r-BS, N-for-S substitution by HSE06 -> trap level E_t − E_v (−1/0) 0.81 eV, trap depth E_c − E_t (−1/0) 2.14 eV
ScAl7N8 [Cm], Al vacancy, site 2a at 0.51 0 0.01 by r2SCAN with HSE06 band edges (remark: further charges may be stable) -> trap level E_t − E_v (+2/+3) 1.18 eV, trap depth E_c − E_t (+2/+3) 4.17 eV, trap level E_t − E_v (0/+2) 1.35 eV, trap depth E_c − E_t (0/+2) 4.00 eV, trap level E_t − E_v (−1/0) 1.52 eV, trap depth E_c − E_t (−1/0) 3.83 eV
CuHg2InS4 [No. 31], Sn-for-In substitution by r2SCAN with HSE06 band edges -> trap level E_t − E_v (0/+1) 0.72 eV, trap depth E_c − E_t (0/+1) 0.00 eV
alpha-Al2O3 [R-3c], Ca on Al's site next to a vacancy of O by HSE06 (remark: at or just beyond a band edge in HSE06) -> trap level E_t − E_v (−2/−1) 8.13 eV, trap depth E_c − E_t (−2/−1) -0.02 eV
monoclinic ZrO2, N-for-O substitution adjacent to a Ta-for-Zr substitution by r²SCAN (remark: N_O–Ta_Zr(+6) may not be converged) -> trap level E_t − E_v (+5/+6) -0.23 eV
WZ InAs, Ge-for-As substitution by r2SCAN+rVV10 with HSE06 band edges -> trap level E_t − E_v (−1/0) 0.04 eV, trap depth E_c − E_t (−1/0) 0.43 eV; vs measured: InAs (zincblende, F-43m): defect level above the valence band 0.014 eV (for Ge, shallow acceptor)
cotunnite-type CaH2 [No. 62], interstitial Cu atom by DD-RSH-CAM -> trap level E_t − E_v (+2/+3) 0.24 eV, trap depth E_c − E_t (+2/+3) 4.78 eV, trap level E_t − E_v (+1/+2) 1.40 eV, trap depth E_c − E_t (+1/+2) 3.62 eV, trap level E_t − E_v (−1/+1) 4.24 eV, trap depth E_c − E_t (−1/+1) 0.79 eV
ordered In1.5Ga0.5O3 [No. 206], Sn-for-In substitution by DD-RSH-CAM (remark: further charges may be stable) -> trap level E_t − E_v (0/+1) 3.80 eV, trap depth E_c − E_t (0/+1) 0.02 eV
monoclinic HfO2 [No. 14], Sn-for-Hf substitution adjacent to an interstitial N atom by r²SCAN (remark: Sn_Hf–N_i(+5) may not be converged) -> trap level E_t − E_v (+3/+5) -0.51 eV
MgMoTeO6 [No. 18], N-for-O substitution, site 4c at 0.23 0.17 0.21 by DD-RSH-CAM (remark: further charges may be stable) -> trap level E_t − E_v (0/+3) 1.94 eV, trap depth E_c − E_t (0/+3) 3.30 eV, trap level E_t − E_v (−1/0) 2.07 eV, trap depth E_c − E_t (−1/0) 3.17 eV
A-La2O3, Pd-for-La substitution by r2SCAN with HSE06 band edges (remark: further charges may be stable) -> trap level E_t − E_v (−3/−1) 3.28 eV, trap depth E_c − E_t (−3/−1) 2.01 eV
3R-MoSeS, Re-for-Mo substitution by r2SCAN+rVV10 with HSE06 band edges -> trap level E_t − E_v (0/+1) 1.18 eV, trap depth E_c − E_t (0/+1) 0.19 eV
Ag2AlBS4 [I-4], Al vacancy by HSE06 -> trap level E_t − E_v (−1/+1) 1.09 eV, trap depth E_c − E_t (−1/+1) 2.14 eV, trap level E_t − E_v (−2/−1) 1.51 eV, trap depth E_c − E_t (−2/−1) 1.72 eV, trap level E_t − E_v (−3/−2) 1.54 eV, trap depth E_c − E_t (−3/−2) 1.69 eV
Sr2P6O17 [No. 4], Y-for-Sr substitution, site 2a at 0.19 0 0.38 by HSE06 -> trap level E_t − E_v (−1/+1) 4.98 eV, trap depth E_c − E_t (−1/+1) 2.51 eV
h-BN [No. 194], C-for-N substitution by HSE06 (remark: The perfect crystal gains by a distortion that a defect or a carrier set off in another calculation, so it is probably unstable at 0 K, and these numbers are for the undistorted form) -> trap level E_t − E_v (−1/0) 2.43 eV, trap depth E_c − E_t (−1/0) 2.44 eV
Be2Si2As3P [C2], O on P's site by r2SCAN with HSE06 band edges -> trap level E_t − E_v (0/+1) 0.56 eV, trap depth E_c − E_t (0/+1) 1.04 eV, trap level E_t − E_v (−1/0) 1.07 eV, trap depth E_c − E_t (−1/0) 0.53 eV
beta-PbTeO3, Ho-for-Pb substitution by r2SCAN with HSE06 band edges (remark: 4f levels left out) -> trap level E_t − E_v (0/+1) 3.21 eV, trap depth E_c − E_t (0/+1) 0.61 eV, trap level E_t − E_v (−1/0) 3.31 eV, trap depth E_c − E_t (−1/0) 0.51 eV
H-LaBO3 [No. 11], O monovacancy, site 2e at 0.83 0.25 0.88 by DD-RSH-CAM -> trap level E_t − E_v (0/+2) 4.99 eV, trap depth E_c − E_t (0/+2) 3.13 eV, trap level E_t − E_v (−1/0) 6.67 eV, trap depth E_c − E_t (−1/0) 1.44 eV, trap level E_t − E_v (−2/−1) 6.97 eV, trap depth E_c − E_t (−2/−1) 1.15 eV
Er2MgSe4 spinel, Er on the Mg site by r2SCAN+rVV10 with HSE06 band edges (remark: 4f levels left out) -> trap level E_t − E_v (0/+1) 2.15 eV, trap depth E_c − E_t (0/+1) 0.03 eV
AgInW2O8 [No. 13], Tm-for-Ag substitution by DD-RSH-CAM (remark: further charges may be stable; 4f levels left out) -> trap level E_t − E_v (+1/+2) 3.20 eV, trap depth E_c − E_t (+1/+2) 1.51 eV
V2O5 [Pnma], N on O's site, site 4c at 0.07 0.25 0.54 by r2SCAN+rVV10 with HSE06 band edges (remark: further charges may be stable) -> trap level E_t − E_v (+2/+3) 1.70 eV, trap depth E_c − E_t (+2/+3) 1.86 eV, trap level E_t − E_v (+1/+2) 2.13 eV, trap depth E_c − E_t (+1/+2) 1.43 eV, trap level E_t − E_v (−1/+1) 2.42 eV, trap depth E_c − E_t (−1/+1) 1.14 eV
Ag2VO2(AsO4) [No. 2], Ni-for-vanadium substitution by DD-RSH-CAM -> trap level E_t − E_v (−1/+1) 1.09 eV, trap depth E_c − E_t (−1/+1) 3.14 eV, trap level E_t − E_v (−3/−1) 2.33 eV, trap depth E_c − E_t (−3/−1) 1.90 eV
ordered ZnSiAs0.5P1.5 [No. 5], C-for-As substitution by r2SCAN with HSE06 band edges -> trap level E_t − E_v (−1/0) 0.04 eV, trap depth E_c − E_t (−1/0) 1.86 eV
Sr2ZnPdO5 [No. 36], O monovacancy, site 4a at 0 0.36 0.68 by HSE06 (remark: further charges may be stable) -> trap level E_t − E_v (0/+1) 0.92 eV, trap depth E_c − E_t (0/+1) 1.00 eV